[anisotropic Eliashberg theory in r2SCAN] hexagonal V2N: anisotropic Eliashberg Tc (r2SCAN) = 1.3 K
[DFT-r2SCAN] Ca-Cu-Zn compound Ca2Cu2Zn (Immm, #71): real part of the dielectric constant at a wavelength of 633 nm = -12, imaginary part of the dielectric constant at a wavelength of 633 nm = 8.3
[DFT-r2SCAN] silver zinc fluoride AgZnF3 (P4/mbm, #127): ⟨V_Bader⟩(Ag) = 18.1 Å^3, ⟨V_Bader⟩(Zn) = 8.2 Å^3, ⟨V_Bader⟩(F) = 11.9 Å^3
[DFT-HSE06] zinc-blende CdTe, arsenic–chlorine defect pair (As_Te–Cl_Te) (remark: the host may rearrange around As_Te–Cl_Te(+2)): μ_spin(q = +2) = 0 μ_B
[HSE06 + spin-orbit coupling] bismuth copper oxide BiCuO2 (P2_1/m, #11): Seebeck coefficient S of the undoped material at 900 K = -623 uV/K
[r2SCAN+rVV10] Ge5AsTe4 (I4/mmm, #139): calculated energy gap including spin-orbit interaction = 0.00 eV
[DFT-r2SCAN] InVxP1−xO4 (x = 0.75) (Cmcm, #63), random solid solution: mean atomic volume = 13.2 Å³ per atom
[DFT-PBEsol] yttrium iron silicide YFeSi (P4/nmm, #129), zirconium atom occupying an yttrium lattice site (Zr_Y), 1-in-8 replacement: substitutional energy = -0.07 eV
[DFT-r2SCAN] gamma-MnP4, absolute temperature 300 K: phonon frequency below which 50% of the heat is carried = 122 1/cm, phonon frequency below which 90% of the heat is carried = 229 1/cm
[DFT-HSE06] cubic Mg2Ge (remark: without LO-TO splitting): top zone-centre optical mode = 259 1/cm
[DFT-r2SCAN] Sr-Ag-Zn compound Sr2AgZn (P4/mmm, #123): average Sr Bader charge = 1.26 e, average Ag Bader charge = -1.28 e, average Zn Bader charge = -1.24 e
[r2SCAN+rVV10 shifted to the HSE06 gap] C30H20Co2N6O8 (P-1, #2): long-wavelength refractive index = 1.82, high-frequency dielectric constant ε∞ = 3.32, real part of the complex refractive index at 589 nm = 1.88, long-wavelength birefringence = 0.433, birefringence at 589 nm = 0.497, Abbe number (νd) = 17
[DFT-PBEsol] Cu-Ag-Sn compound CuAg2Sn (I4/mmm, #139): elastic stiffness constant C33 = 134.5 GPa, elastic stiffness constant C44 = 28.16 GPa, ν_VRH = 0.417
[DFT-r2SCAN] Pa-Tc-In compound PaTcIn (C2/m, #12): plasma frequency = 2.44 eV, r.m.s. Fermi speed = 2.98 ×10⁵ m/s, resistivity–mean free path product (ρλ) = 26.5 ×10⁻¹⁶ Ω m², minimum plasma frequency = 2.13 eV, maximum Drude plasma frequency = 2.78 eV, product of resistivity and electron mean free path along the most favourable axis = 20.4 ×10⁻¹⁶ Ω m²
[DFT-r2SCAN] V-Ni-Al compound V2NiAl (P4/mmm, #123) (remark: The state that began with all its spins parallel has lost its moments, and lies 40 meV per spin above this order in r2SCAN, which is far less than parallel spins do in the model. So its spins don't follow the model, and none of these values can be relied on): Néel temperature TN = 226 K, mean-field estimate of the ordering temperature = 508 K, asymptotic Curie temperature = -454 K, spin-wave bandwidth = 202 meV
[DFT-PBEsol] GaAl2PAs2 (I-4m2, #119): elastic stiffness constant C13 = 56.56 GPa, elastic stiffness constant C33 = 113.4 GPa, elastic stiffness constant C44 = 54.89 GPa, ν_VRH = 0.264, Vickers hardness (empirical model) = 6.449 GPa, aggregate compressional wave velocity VP = 5.892 km/s